DFT results

When Mo2CrPtN (space group #123) is calculated with PBEsol, the density of states within about 0.4 eV of the Fermi level is 0.950 states/eV per atom, the spin polarisation near the Fermi level is -1.44 % and the largest spin moment on one atom is 0.636 μB.

We ran HSE06 on β-NiGa and found that its density of states within about 0.4 eV of the Fermi level is 0.300 states/eV per atom.

We ran r²SCAN on a neutral Cu-on-Mo antisite (next to 12 Al) in WMo3Cu2Al10 (space group Cmmm) (32-atom cell) and found that its density of states within about 0.4 eV of the Fermi level is 0.204 states/eV per atom.

We ran GFN1-xTB (tight binding) on a S dopant on a Se site (site 1 of 3) in MgZr4Se8 (space group #12) (1/16 substitution) (remark: doubtful: it relaxed to a cell whose proportions differ from the given one's by over 8%) and found that its density of states within about 0.4 eV of the Fermi level is 1.944 states/eV per atom.

We ran PBEsol on a P dopant on an O site (site 1 of 3) in La438 (space group #69) (1/16 substitution) and found that its density of states within about 0.4 eV of the Fermi level is 0.428 states/eV per atom, its spin polarisation near the Fermi level is -14.49 % and its largest spin moment on one atom is 0.325 μB.

We ran rVV10 on ScRhSi (space group #62) and found that its density of states within about 0.4 eV of the Fermi level is 0.498 states/eV per atom.

We ran HLE17 on CuAl2-type Zr2Ni and found that its density of states within about 0.4 eV of the Fermi level is 1.170 states/eV per atom.

When Mg2ZnAl2 (space group P2/m) is calculated with LDA, the density of states within about 0.4 eV of the Fermi level is 0.396 states/eV per atom.

We ran r²SCAN on Ti substituting for Zr (8-fold site) in Zr5Pb3 (space group P63/mcm) (1 in 20) and found that its density of states within about 0.4 eV of the Fermi level is 0.657 states/eV per atom.

We ran optB88-vdW on neutral Ru on the Ir site in Ru3Ir2Cu2Al3 (space group #2) (cell size N_atoms = 30) and found that its density of states within about 0.4 eV of the Fermi level is 0.922 states/eV per atom.

When neutral Te on the W site (site 1 of 4) in TaW4S9Te (space group #160) (cell size N_atoms = 45) is calculated with optB88-vdW, the density of states within about 0.4 eV of the Fermi level is 0.214 states/eV per atom.

When Ta3NbV6Si6 (space group #38) is calculated with HSE12s, the density of states within about 0.4 eV of the Fermi level is 0.428 states/eV per atom.

When Ti6W5Al (space group #71) (+3% uniaxial strain parallel to [100]) is calculated with PBEsol, the density of states within about 0.4 eV of the Fermi level is 1.093 states/eV per atom, the energy relative to the unstrained cell is 6.821 meV/atom and the uniaxial stress, positive in tension is 5.247 GPa.

We ran r²SCAN+rVV10 on a Bi dopant on a Nb site (site 1 of 2) in ZrNb2MoS8 (space group #156) (1/6 substitution) (remark: doubtful: a missing or small moment may come from starting with too little spin, or none) and found that its density of states within about 0.4 eV of the Fermi level is 0.408 states/eV per atom, its net spin moment of the cell is 0.004 μB and its largest spin moment on one atom is 0.002 μB.

We ran PBEsol on a W dopant on a Hf site (14-fold site) in Hf4NiGe4 (space group #12) (1/12 substitution) and found that its density of states within about 0.4 eV of the Fermi level is 0.420 states/eV per atom.

When a Br dopant on a S site (site 4 of 7) in Hf3TaS7Se (space group #156) (1/28 substitution) is calculated with BEEF-vdW (remark: doubtful: the average over energy may be far from the value at the Fermi level itself, and can even change the other way), the density of states within about 0.4 eV of the Fermi level is 0.171 states/eV per atom.

When a neutral Co vacancy defect in pentlandite FeCo8S8 (cell size N_atoms = 34) is calculated with HSE06, the density of states within about 0.4 eV of the Fermi level is 0.322 states/eV per atom.

When a neutral Zr vacancy defect in ZrCo2Zn (space group #225) (cell size N_atoms = 32) is calculated with MVS, the density of states within about 0.4 eV of the Fermi level is 0.818 states/eV per atom.

We ran LDA on Al substituting for Zn in La2ZnN2 (space group I4/mmm) (1 in 5) and found that its density of states within about 0.4 eV of the Fermi level is 0.253 states/eV per atom.

When a Hg dopant on a Ga site (9-fold site) in SrPt6Ga4 (space group #187) (1/12 substitution) is calculated with vdW-DF-cx, the density of states within about 0.4 eV of the Fermi level is 0.341 states/eV per atom.

When Au5Cu2 (space group #15) is calculated with GAM, the density of states within about 0.4 eV of the Fermi level is 0.296 states/eV per atom.

We ran r²SCAN on a Sn dopant on a Hf site in rock-salt hafnium monocarbide (space group #225) (1/16 substitution) and found that its density of states within about 0.4 eV of the Fermi level is 0.128 states/eV per atom.

When SnTe5 (space group Cmcm) is calculated with rev-vdW-DF2, the density of states within about 0.4 eV of the Fermi level is 0.619 states/eV per atom.

We ran PBEsol on a Co dopant on a Cr site (site 1 of 2) in HfNb2Cr2N5 (space group #160) (1/8 substitution) and found that its density of states within about 0.4 eV of the Fermi level is 0.372 states/eV per atom, its spin polarisation near the Fermi level is -19.26 % and its largest spin moment on one atom is 2.088 μB.

When neutral Mn on the Au site (site 2 of 3) in MnAu5Cu2 (space group #55) (cell size N_atoms = 32) is calculated with r²SCAN, the density of states within about 0.4 eV of the Fermi level is 0.309 states/eV per atom, the spin polarisation near the Fermi level is -14.55 %, the net spin moment of the cell is 22.29 μB and the largest spin moment on one atom is 4.320 μB.

When ZnS2C2Se6F6 (space group R-3) is calculated with rev-vdW-DF2, the density of states within about 0.4 eV of the Fermi level is 0.133 states/eV per atom.

We ran r²SCAN on a Lu dopant on a Sc site (site 2 of 3) in Sc3HfC2Sb2 (space group #156) (1/12 substitution) and found that its density of states within about 0.4 eV of the Fermi level is 0.429 states/eV per atom.

When La4YCu5 (space group #123) is calculated with r²SCAN+rVV10, the density of states within about 0.4 eV of the Fermi level is 0.871 states/eV per atom.

When HfCo6Si6 (space group P6/mmm) is calculated with HSE06, the density of states within about 0.4 eV of the Fermi level is 0.319 states/eV per atom.

When Sr2SnGe2 (space group #10) is calculated with r²SCAN, the density of states within about 0.4 eV of the Fermi level is 0.343 states/eV per atom.

When Pt2Ge3Si (space group Aem2) (on the lattice of Ni2Ge3Si) is calculated with PBEsol, the density of states within about 0.4 eV of the Fermi level is 0.263 states/eV per atom.

When Ca2FeO3Br (space group #129) is calculated with optB86b-vdW (remark: not the ground state), the density of states within about 0.4 eV of the Fermi level is 0.400 states/eV per atom, the spin polarisation near the Fermi level is -70.07 % and the largest spin moment on one atom is 3.439 μB.